crystal & functional & unit cell volume [Å³] & number of atoms in the cell & volume per atom [Å³] \\
\hline
2H-CrSe$_{2}$ & DFT-LDA & 107.5 & 6 & 17.91 \\